DFT results

Al2GaInN4 (P-42c, tetragonal), substitutional Mg impurity at the In site (MgIn), substituted fraction x = 1/4; PET-OMat-S (machine-learned potential); substitution energy -0.7 eV
Ti$_{3}$Nb$_{13}$ (#38), $\mathrm{Sc_{Ti}}$ (next to 12 Nb and 2 Ti), 1 in 6; MACE-MPA-0 (machine-learned potential); substitution energy 0.4 eV
KSrSb (#194), $\mathrm{Cs_{K}}$, 1 in 16; r2SCAN; substitution energy 0.4 eV
Ti2Ni2Cu2InAl (P-4m2), Ta substituting for Ti (14-fold site), 1 in 8; HSE06; substitution energy 0.6 eV
AgCu$_{2}$I$_{4}$ (#82), $\mathrm{Te_{I}}$, 1 in 20; PBEsol; substitution energy 1.1 eV
Pb$_{2}$O$_{3}$ (lead sesquioxide) (#148), $\mathrm{Sb_{Pb}}$ (6-fold site), 1 in 16; r2SCAN (remark: doubtful: it relaxed to a cell whose proportions differ from the given one's by over 8%); substitution energy -1.3 eV
ZrSnS$_{2}$Te$_{2}$ (#156), $\mathrm{W_{Sn}}$ (next to 6 Te), 1 in 8; rVV10; substitution energy 0.7 eV
orthorhombic Ba2SiO4 (Pnma), Ge substituting for Si, 1 in 4; PBEsol; substitution energy 3.7 eV
ordered MnP$_{0.25}$As$_{0.75}$ (#6), $\mathrm{Ti_{Mn}}$ (site 2 of 4), 1 in 16; PBEsol; substitution energy -0.7 eV
ordered ZnS$_{0.5}$Se$_{0.5}$ (#25), $\mathrm{P_{S}}$ (site 1 of 3), 1 in 6; PET-MAD-S 1.6+D3(BJ) (machine-learned potential); substitution energy 2.3 eV
Al$_{3}$NP$_{2}$ (#44), $\mathrm{Pb_{Al}}$ (next to 2 N), 1 in 27; LDA (remark: doubtful: it includes the strain energy of another functional's geometry); substitution energy 2.6 eV
SrBi$_{2}$O$_{4}$ (#12), $\mathrm{Br_{O}}$ (site 3 of 4), 1 in 16; PBEsol (remark: doubtful: it includes the strain energy of another functional's geometry); substitution energy 1.8 eV
Ba$_{2}$SrSeO$_{6}$ (#225), $\mathrm{H_{O}}$, 1 in 24; r2SCAN+D3(BJ) (remark: doubtful: it includes the strain energy of another functional's geometry); substitution energy 4.3 eV
CsKIn$_{2}$Pb$_{2}$ (#99), $\mathrm{Ca_{K}}$, 1 in 4; r2SCAN (remark: doubtful); substitution energy -0.3 eV
Ti$_{3}$NbMoAl$_{3}$ (#99), $\mathrm{Ga_{Al}}$ (next to 4 Al, 4 Nb and 4 Ti), 1 in 12; PBEsol; substitution energy -0.2 eV
D022 VPt$_{3}$, $\mathrm{Fe_{Pt}}$ (site 2 of 2), 1 in 24; r2SCAN+rVV10 (remark: doubtful: it includes the strain energy of another functional's geometry); substitution energy 0.5 eV